compound	space group	functional	plasma energy ħω_p [eV]	rms Fermi velocity ⟨v_F²⟩^(1/2) [×10⁵ m/s]	product of electrical resistivity ρ and carrier mean free path λ [×10⁻¹⁶ Ω m²]	lowest plasma frequency ω$_{p}$ [eV]	maximum plasma energy ħω_p [eV]	resistivity scaling figure of merit ρλ for the best axis [×10⁻¹⁶ Ω m²]
YCr2Si2C	P4/mmm	r²SCAN	2.56	2.77	22.5	2.28	2.69	19.3